DFT results

Formula; Space group; System; Theory; Remark; Result; measured
hexagonal Fe3Co3Ga2B; P-62m, #189; double counting: fixed, bands: r2scan, kelvin: 600, wavelength: 5000; r2SCAN+DMFT at 600 K with a fixed double counting, paramagnetic, from the conductivity under 0.5 eV; -; DMFT plasma frequency from the optical conductivity below 0.5 eV 4.08 eV; -
cubic TiMo3CN3; Pm-3m, #221; -; DFT (PBEsol); -; lowest ω_opt(Γ) (< 0 if imaginary) -244.0 1/cm; -
orthorhombic Ag2SiTe2Se; Cmc21, #36; -; r2SCAN+rVV10; has imaginary modes; "most imaginary phonon frequency -8 1/cm; highest phonon frequency ω_max 400 1/cm; frequency of the uppermost LO branch as q → 0 392 1/cm"; -
monoclinic CuInW2O8; C2/c, #15; N_O, Wyckoff site 8f, x = 0.14, y = 0.05, z = 0.06, optimal growth conditions for forming this defect; r2SCAN with HSE06 band edges; -; defect formation energy at mid-gap 2.39 eV; -
hcp Al; P63/mmc; -1.6% uniaxial strain along [0001]; HISS; -; calculated band gap E_g 0.00 eV; unstrained Al (phase not stated): band gap = 0 eV (a metal, no gap)
monoclinic CoIr6Zn; C2/m, #12; -; r2SCAN meta-GGA; -; net spin moment 0.00 μB per atom; -
post-perovskite CaPtO3; -; -; full matrix elements in PBEsol, on HSE06's bands; -; μ_h from full matrix elements 3.2 cm2/V·s; -
tetragonal CdMoTeO6 (cadmium telluromolybdate); P-421m, #113; V_O, atomic position 4e: 0.18, 0.68, 0.43; r2SCAN+rVV10 with HSE06 band edges; -; "unpaired electron count at charge +2 0.00; unpaired electron count at charge +1 1; unpaired electron count at charge 0 0.00"; -
tetragonal platinum(II) oxide; -; -; HSE06 hybrid DFT; -; calculated band gap E_g 1.04 eV; PtO (phase not stated): band gap = 1.3 eV (anodic passive film on the metal)
rhombohedral CdLuAsS; R3m, #160; -; mBJ; -; calculated minimum direct band gap 2.213 eV; -
CaYCo2Si; Imm2; -; DFT (PBEsol); -; mean atomic volume 17.4 A^3/atom; -
rhombohedral Gd6MoO12; R-3, #148; (0001)-oriented surface, terminated by 3 O over 3 O and 3 Gd, from the bulk band edges; HSE06 hybrid DFT; -; CBM depth below vacuum 3.28 eV; -
Zr2PdPt; Amm2; -; r2SCAN meta-GGA; -; "spectral reflectance R(λ) at 450 nm 46 %; spectral reflectance R(λ) at 550 nm 50 %; spectral reflectance R(λ) at 633 nm 55 %; spectral reflectance R(λ) at 650 nm 55 %"; -
tetragonal Na5NiO2S; P4/mmm, #123; -; r2SCAN meta-GGA; -; "% change in a per 1% change in cell volume 0.40; linear strain along c (%) per 1% increase in volume 0.20"; -
orthorhombic YIrH5; Immm, #71; -; r2SCAN meta-GGA; -; "colour parameter L* 65; a* coordinate in CIELAB color space 0.00; CIE b* 17; CIELAB chroma 17"; -
orthorhombic Y6Pd5Sn; Cmmm, #65; -; r2SCAN meta-GGA; -; "imaginary part of the dielectric constant due to interband transitions at 0.5 eV 75; imaginary part of the dielectric constant due to interband transitions at 0.75 eV 45; imaginary part of the dielectric constant due to interband transitions at 1 eV 27; imaginary part of the dielectric constant due to interband transitions at 1.25 eV 16; imaginary part of the dielectric constant due to interband transitions at 1.5 eV 11; imaginary part of the dielectric constant due to interband transitions at 2 eV 8.8"; -